compound	space group	functional	result
In2Al2PSb3	R3m, #160	r2SCAN	conventional cell volume (hexagonal axes) 715.2 Å³; number of formula units Z 3; volume per atom 29.80 Å³
ordered Hf0.5Zr0.5C	R-3m, #166	optB88-vdW	volume of the conventional unit cell (hexagonal axes) 154.1 Å³; number of atoms in the cell 12